Simulation summary

| Compound | Space group | Theory | Result |
|---|---|---|---|
| HfTiO4 | Pmmn | PBE+U | volume of the conventional unit cell 129.4 Å³; number of atoms in the cell 12; volume per atom 10.78 Å³ |
| tetragonal CdMgZn2Te4 | I-4, tetragonal | PET-OMat-S (machine-learned potential) | volume of the conventional unit cell 517.7 Å³; number of formula units Z 2; volume per atom 32.36 Å³ |
| tetragonal ordered CdSe0.2Te0.8 | I4/mmm, tetragonal | GGA-PBEsol | volume of the conventional unit cell (20 atoms) 522.2 Å³; volume per atom 26.11 Å³ |
| rhombohedral LaBiRu2O6 | R3, rhombohedral | MACE-MPA-0 (machine-learned potential) | volume of the conventional unit cell (hexagonal axes, 30 atoms) 381.3 Å³ |
| tetragonal TlNaS | P4/nmm, tetragonal | vdW-DF3-opt2 | volume of the conventional unit cell (6 atoms) 150.8 Å³ |
| monoclinic GeSi2O6 | C2, monoclinic | SevenNet-0 (machine-learned potential) | volume of the conventional unit cell (18 atoms) 246.6 Å³; volume per atom 13.70 Å³ |
| triclinic Ag2PbP2O7 | P-1, triclinic | HSE | volume of the conventional unit cell 353.5 Å³; number of formula units Z 2 |
| orthorhombic Ta2WMn5Al | Imma, orthorhombic | r²SCAN | volume of the conventional unit cell (Z = 4) 500.0 Å³ |
| rhombohedral ordered VSi0.25Ge0.75 | R3, rhombohedral | GGA-PBEsol | volume of the conventional unit cell (hexagonal axes, 24 atoms) 328.9 Å³ |
| tetragonal MoCo3 | I4/mmm, tetragonal | r²SCAN | volume of the conventional unit cell (8 atoms) 91.86 Å³ |
| cubic VPd7 | Fm-3m, cubic | r2SCAN+rVV10 | volume of the conventional unit cell 468.1 Å³; number of formula units Z 4; volume per atom 14.63 Å³ |
| ZnGeAs2 | P-42c | r2SCAN+rVV10 | volume of the conventional unit cell 356.0 Å³; number of atoms in the cell 16 |